hexagonal Sr<sub>7</sub>H<sub>12</sub>At<sub>2</sub> (P-6) by DFT-r2SCAN -> energy above hull 30 meV/atom, density 4.57 g/cm³, formation energy with spin-orbit coupling -0.772 eV/atom
KLiFeCl4 (P21) by r²SCAN+U+rVV10 -> energy above hull 67 meV/atom, density 2.54 g/cm³